With hybrid DFT (HSE06), we obtain for Ba on K's site in K2GeAs2 (Ibam) a trap level E<sub>t</sub> − E<sub>v</sub> (+/0) of 1.41 eV and a trap depth E<sub>c</sub> − E<sub>t</sub> (+/0) of 0.16 eV.
With hybrid DFT (HSE06), we obtain for magnesium-site aluminum (AlMg) in SnMgAg<sub>2</sub>S<sub>4</sub> (P-42m) (remark: further charges may be stable) a trap level E<sub>t</sub> − E<sub>v</sub> (+/0) of 1.55 eV and a trap depth E<sub>c</sub> − E<sub>t</sub> (+/0) of 0.04 eV.
With DFT (r2SCAN), we obtain for the hydrogen-oxygen pair (H<sub>i</sub>–O<sub>N</sub>) in AlN (aluminium nitride) (remark: at or just beyond a band edge in HSE06) a trap level E<sub>t</sub> − E<sub>v</sub> (0/2-) of 5.12 eV.
With DFT (r2SCAN), we obtain for aluminum-site arsenic (AsAl) in non-crystalline ZrAlO (atomic ratio Zr:Al:O = 18.2:18.2:63.6) (mean over sites) (remark: the same calculation in HSE06 failed its lab check; a learned potential made the glass) a trap level E<sub>t</sub> − E<sub>v</sub> (2+/+) of 2.16 eV, a trap level E<sub>t</sub> − E<sub>v</sub> (+/0) of 1.00 eV, a trap level E<sub>t</sub> − E<sub>v</sub> (0/-) of 3.74 eV and a trap level E<sub>t</sub> − E<sub>v</sub> (2+/0) of 1.58 eV.
With r2SCAN with HSE06 band edges, we obtain for Hg vacancy in HgZnS2 (Pmn21) (remark: further charges may be stable) a trap level E<sub>t</sub> − E<sub>v</sub> (2+/0) of 0.53 eV, a trap depth E<sub>c</sub> − E<sub>t</sub> (2+/0) of 0.96 eV, a trap level E<sub>t</sub> − E<sub>v</sub> (0/2-) of 0.63 eV and a trap depth E<sub>c</sub> − E<sub>t</sub> (0/2-) of 0.87 eV.
Calculations on magnesium-site vanadium in collinsite (Ca<sub>2</sub>Mg(PO<sub>4</sub>)<sub>2</sub>·2H<sub>2</sub>O) with hybrid DFT (HSE06) yield a trap level E<sub>t</sub> − E<sub>v</sub> (2+/+) of 1.15 eV, a trap depth E<sub>c</sub> − E<sub>t</sub> (2+/+) of 6.32 eV, a trap level E<sub>t</sub> − E<sub>v</sub> (+/0) of 3.50 eV and a trap depth E<sub>c</sub> − E<sub>t</sub> (+/0) of 3.97 eV.
With DFT (r2SCAN), we obtain for the lithium-carbon pair (Li<sub>i</sub>–C<sub>O</sub>) in monoclinic hafnium(IV) oxide (remark: C_O–Li_i(+5) may not be converged) a trap level E<sub>t</sub> − E<sub>v</sub> (5+/+) of 1.83 eV.
Calculations on hydrogen in an interstitial position (H<sub>i</sub>) in GaCd<sub>2</sub>AgS<sub>4</sub> (I-42m) with hybrid DFT (HSE06) yield a trap level E<sub>t</sub> − E<sub>v</sub> (+/0) of 2.07 eV, a trap depth E<sub>c</sub> − E<sub>t</sub> (+/0) of 0.03 eV, a trap level E<sub>t</sub> − E<sub>v</sub> (0/-) of 2.08 eV and a trap depth E<sub>c</sub> − E<sub>t</sub> (0/-) of 0.02 eV.
Calculations on Ni on V's site in LaV2O6(IO3) (Pbcm) (site 4c at 0.47 0.25 0) with hybrid DFT (HSE06) yield a trap level E<sub>t</sub> − E<sub>v</sub> (2-/3-) of 2.73 eV and a trap depth E<sub>c</sub> − E<sub>t</sub> (2-/3-) of 1.22 eV.
With hybrid DFT (HSE06), we obtain for a magnesium-on-indium antisite defect (MgIn) in SnIn<sub>2</sub>MgAs<sub>4</sub> (I-42m) a trap level E<sub>t</sub> − E<sub>v</sub> (0/-) of 0.03 eV and a trap depth E<sub>c</sub> − E<sub>t</sub> (0/-) of 0.89 eV.
Calculations on Te vacancy in Mg2HgTe3 (Cc) (site 4a at 0.37 0.09 0.12) with hybrid DFT (HSE06) (remark: further charges may be stable) yield a trap level E<sub>t</sub> − E<sub>v</sub> (2+/0) of 1.05 eV and a trap depth E<sub>c</sub> − E<sub>t</sub> (2+/0) of 1.02 eV.
Calculations on oxygen-site nitrogen (NO) in W<sub>2</sub>CuBiO<sub>8</sub> (P-1) (site 2i at 0.46 0.3 0.52) with DD-RSH-CAM (remark: further charges may be stable) yield a trap level E<sub>t</sub> − E<sub>v</sub> (0/-) of 2.25 eV and a trap depth E<sub>c</sub> − E<sub>t</sub> (0/-) of 0.97 eV.